Computed values

Calculations on chalcopyrite CdSiP2 with r2SCAN meta-GGA yield a unit cell dimension a of 5.694 angstrom, a c-axis lattice parameter of 10.48 angstrom, a mass density of 3.957 g/cm3, an average distance from each atom to its closest neighbor of 2.334 angstrom and a mean Cd–neighbor distance (4 nearest neighbors) of 2.567 angstrom. In the lab, it shows a = 5.678, c = 10.431 Å (chalcopyrite, 298 K) and a density of 3.97 g/cm³ (chalcopyrite, pycnometric).

Calculations on the (101) surface of LaNi3Ge2 (Imma) (no spin) with r2SCAN meta-GGA yield a WF of 3.67 eV.

Calculations on the (001) surface of SrGe(PO4)2 (C2/m) (ending in half a plane of Sr over O, from the bulk band edges) with r2SCAN meta-GGA yield a surface ionization potential of 4.47 eV.

Calculations on the (010) surface of Ca3Ag2Ge4 (C2/m) (6.5 Å film) with HSE06 hybrid DFT (remark: doubtful: it includes the strain energy of another functional's geometry) yield a surface formation energy of 0.84 J m-2.

With r2SCAN meta-GGA, we obtain for SmMg2H7 (P4_12_12) (remark: 4f levels left out) a pressure coefficient of the band gap dE_g/dP of 5.8 meV/GPa, a calculated dE_g/d ln V of -0.41 eV, a calculated rate of change of the minimum vertical gap with the natural logarithm of volume of -0.26 eV and an incompressibility K of 70.6 GPa.

Calculations on SrCo2AsP (I4mm) with r2SCAN meta-GGA yield a magnetic moment at the Co site of 0.62 Bohr magnetons.

With r²SCAN+U, we obtain for AgNiF4 (Cmmm) a σ_abs/V for a small spherical nanoparticle in water at λ = 400–700 nm of 12 μm²/μm³ and a σ_abs/V for a small spherical nanoparticle in water at λ = 700–1350 nm of 6.1 μm²/μm³.

With r2SCAN meta-GGA, we obtain for 15R-SiC (R3m) a calculated E_g^dir of 3.679 eV. Measurements on SiC (3C, F-43m) find a smallest direct gap of 6.0 eV (298 K).

With r²SCAN+rVV10, we obtain for Gd(SH)2Br (P2_1/m) a volume of 19.5 Å³ per atom.

Calculations on the monoclinic Sr2CdWO6 (0 1 1) surface with r2SCAN meta-GGA yield a surface formation energy of 1.12 J m-2.

With HSE06 hybrid DFT, we obtain for Ta5Ru (Cmmm) a density of states within about 0.2 eV of the Fermi energy of 0.620 states/eV per atom.

With DFT (PBEsol), we obtain for Ti2PbC MAX phase a formation energy of -0.66 eV/atom.

Calculations on Ce2(CN2)NCl (Cmmm) (at 600 K) with r2SCAN meta-GGA yield a ρc_v of 2.12 MJ/(m³ K).

With r²SCAN+rVV10, we obtain for Au2SiTe3 (Imm2) an Au-5d N(E_F) per eV per Au atom of 0.099, a Si-3p N(E_F) per eV per Si atom of 0.099, a Te-5s N(E_F) per eV per Te atom of 0.009 and a Te-5p N(E_F) per eV per Te atom of 0.20.

Calculations on the (100) surface of Pd7CuAs2 (I4/mmm) (5.9 Å film) with r2SCAN meta-GGA yield a WF of 4.65 eV.

With r²SCAN with spin–orbit coupling, we obtain for electrons in Ca2NBr (R-3m) a max. power factor/τ (T = 300 K) of 12 ×10¹⁰ W/(m K² s), a max. power factor/τ (T = 600 K) of 32 ×10¹⁰ W/(m K² s) and a max. power factor/τ (T = 900 K) of 55 ×10¹⁰ W/(m K² s).